Calculated properties

CoTaO4 (#113) by DFT (r2SCAN) -> αV/3 at 300 K (r2SCAN, full QHA) 4.2 ppm/K, fraction of the positive contribution to thermal expansion canceled by modes with negative Grüneisen parameters at 300 K (r2SCAN) 4 %, phonon thermal conductivity divided by linear expansion coefficient at 300 K from r2SCAN 4.44 MW/m